According to DFT-r2SCAN, the silver zirconium fluoride Ag6ZrF12 (space group R-3, rhombohedral) has a V_zz at the Ag nucleus of 2.62 ×10²¹ V/m², an asymmetry parameter η of the Ag EFG tensor of 0.42, a V_zz at the Zr nucleus of 2.29 ×10²¹ V/m², an asymmetry parameter η of the Zr EFG tensor of 0.00, a magnitude of the Zr quadrupole coupling constant of 9.74 MHz and a highest Zr NQR frequency of 2.92 MHz.